Computed values

DFT (r2SCAN) gives Ca5YS6 (C2/m) an E_f of -2.4 eV atom⁻¹.
DFT (r2SCAN) predicts that CsRb2PdF5 (P4/mbm) has an electron effective mass along c of 22 mₑ.
hybrid DFT (HSE06) predicts that a H_i center in AgIr(SO4)2 (C2/m) has a (+1/0) CTL above the VBM of 1.98 eV, a donor ionization energy (+1/0) of 1.64 eV, an acceptor ionization energy (0/−1) of 2.27 eV and a (0/−1) CTL below the CBM of 1.35 eV.
DFT (r2SCAN) predicts that LaMgZnTaO6 (P42/n) has a compression modulus of 166 GPa.
r²SCAN+rVV10 gives C16H22N2O5 (P1) a H–N nearest-neighbor distance of 1.02 Å, a C–H nearest-neighbor distance of 1.08 Å, a C–O nearest-neighbor distance of 1.21 Å and a NN C–C separation of 1.39 Å.
r²SCAN+rVV10 gives In2Sn2S3 (C2/c) a compression modulus of 28 GPa.
DFT (r2SCAN) gives Sr3Rh2O7 (I4/mmm) an imaginary part of the interband dielectric function at 3 eV of 3.5 and an imaginary part of the interband dielectric function at 5 eV of 6.5.
hybrid DFT (HSE06) predicts that a Sb_S center in Na2CoS2 (Ibam) (1/12 substitution) has a DOS near E_F (about ±0.4 eV) of 0.047 states/eV per atom, a spin polarization around the Fermi energy of 84.74 %, a total spin magnetic moment of the cell of 17 μ_B and a largest single-site spin moment (m_max) of 2.446 μ_B.
DFT (r2SCAN) gives amorphous BYO3 on 4H-SiC (remark: a learned potential made the glass) an insulator density of 3.87 g/cm3 and an insulator's high-frequency relative permittivity ε_∞ of 3.10.
optB88-vdW predicts that HfZrTaS6 (Cm) has a DOS near E_F (about ±0.2 eV) of 0.341 states/eV per atom.
DFT (r2SCAN) gives Y2CuIn8 (P4/mmm) an elastic stiffness C11 of 97.6 GPa, an elastic stiffness C12 of 38.0 GPa, an elastic stiffness C13 of 48.6 GPa, an elastic stiffness C33 of 96.3 GPa, an elastic stiffness C44 of 18.7 GPa and an elastic stiffness C66 of 29.9 GPa.
DFT (r2SCAN) predicts that Ta3MoCo2 (Fmm2) has a Ta 5d partial density of states at the Fermi level per eV per Ta atom of 0.71, a Mo 4d partial density of states at the Fermi level per eV per Mo atom of 0.82 and a Co 3d partial density of states at the Fermi level per eV per Co atom of 0.51.